Computed values

Q: What does DD-RSH-CAM give for In substituting for Sr (site 2 of 2) in α-SrSiO3 (C2/c) (1 in 6)?
A: The computed HOMO-LUMO gap is 3.542 eV, the net spin magnetization integrated over the cell is 1 μB and the maximum spin magnetic moment on a single atom is 0.543 μB.

Task: estimate the N12 result for As substituting for In in AgInSe2 (R-3m) (1 in 7).
Answer: computed HOMO-LUMO gap 0.170 eV

Q: What does LDA give for a Bi atom occupying a Te lattice site (site 2 of 2) in ordered ZnS$_{0.75}$Te$_{0.25}$ (R3m) (1-in-6 replacement)?
A: The computed HOMO-LUMO gap is 0.000 eV.

Task: estimate the PBEsol result for neutral antisite Ge on the Si sublattice (next to 4 Ge) in ordered Sn$_{0.25}$Si$_{0.25}$Ge$_{0.5}$ (Pm) (32-atom simulation cell).
Answer: computed HOMO-LUMO gap 0.000 eV